Calculated properties

When YZn$_2$Al [Amm2, No. 38] is calculated with DFT-PBEsol, the unit cell volume is 288.5 Å³ and the number of atoms in the cell is 16. We ran DFT-PBEsol on Ti3VC2 [R-3m] and found that its unit cell volume (hexagonal axes) is 440.7 Å³ and its number of atoms in the cell is 36. We ran DFT-HSE06 on BeCN$_2$ [I-4m2, No. 119] and found that its unit cell volume is 75.69 Å³ and its number of atoms in the cell is 8. We ran PET-MAD-S 1.6 (machine-learned potential) on Zr2SiGe [Pmn21] and found that its unit cell volume is 146.0 Å³ and its number of formula units Z is 2. We ran PBE+D4 on zinc-blende InP [F-43m] and found that its unit cell volume is 204.4 Å³ and its number of formula units Z is 4. We ran PET-OMat-S+D3(BJ) (machine-learned potential) on ordered InSe$_{0.5}$S$_{0.5}$ [Amm2, No. 38] and found that its unit cell volume is 445.8 Å³, its number of atoms in the cell is 16 and its volume per atom is 27.86 Å³. When tetragonal tin monoxide is calculated with optB88-vdW, the unit cell volume is 76.50 Å³ and the number of formula units Z is 2. We ran DFT (LDA) on WVC [I-4m2, No. 119] and found that its unit cell volume is 137.3 Å³, its number of atoms in the cell is 12 and its volume per atom is 11.44 Å³. When InLaSe$_3$ [P2$_1$/m, No. 11] is calculated with MACE-MPA-0 (machine-learned potential), the unit cell volume (Z = 2) is 310.1 Å³. When Ag$_3$ScSb$_2$S$_6$ [R-3, No. 148] is calculated with r²SCAN+rVV10, the unit cell volume (hexagonal axes, Z = 3) is 898.2 Å³. We ran DFT-HSE06 on CaSnSeO$_6$ [P312, No. 149] and found that its unit cell volume is 113.3 Å³ and its number of formula units Z is 1. We ran DFT-PBEsol on Mn$_3$Co$_3$SO$_5$ [P31m, No. 157] (remark: not the ground state) and found that its unit cell volume (Z = 1) is 124.8 Å³. When InAl$_2$B$_2$As$_5$ [R3m, No. 160] is calculated with DFT-PBEsol, the unit cell volume (hexagonal axes, 30 atoms) is 600.1 Å³. When ZnN [F-43m, No. 216] is calculated with PET-OMat-S (machine-learned potential), the unit cell volume is 95.90 Å³ and the number of formula units Z is 4. When ordered PbCdS$_{1.5}$Te$_{0.5}$ [R3m, No. 160] is calculated with DFT-HSE06, the unit cell volume (hexagonal axes, 24 atoms) is 766.9 Å³ and the volume per atom is 31.95 Å³. When PaGe3 [Pm-3m] is calculated with r²SCAN+rVV10, the unit cell volume is 76.12 Å³ and the number of formula units Z is 1.